Formula & Symmetry & Theory & Result \\
\hline
ZrGeO$_{4}$ & I4$_{1}$/a & HSE06+D3 & cell volume V 244.8 Å³; number of atoms in the cell 24 \\
ordered CdSe$_{0.5}$Te$_{0.5}$ & P3m1 & PET-OMat-S (machine-learned potential) & cell volume V 264.4 Å³; number of atoms in the cell 8 \\
V$_{3}$B$_{2}$ & P4/mbm & r2SCAN+D3(BJ)+SOC & cell volume V (10 atoms) 96.20 Å³ \\
C15 TiCo$_{2}$ & Fd$\bar{3}$m & HSE & cell volume V (24 atoms) 280.3 Å³; volume per atom 11.68 Å³ \\
Na$_{2}$LiBi$_{3}$ZrS$_{8}$ & C2/m & HSE & cell volume V 721.5 Å³; number of atoms in the cell 30 \\
TaNi$_{2}$Al$_{3}$ & P4/mmm & SCAN+rVV10 & cell volume V 78.23 Å³; number of atoms in the cell 6 \\
Ta$_{5}$Ga$_{2}$C$_{3}$ & R$\bar{3}$m & GGA-PBEsol & cell volume V (hexagonal axes, Z = 3) 401.1 Å³ \\
Cu2Ga2SeSTe2 & C2 & GGA-PBEsol & cell volume V 370.3 Å³; number of formula units Z 2 \\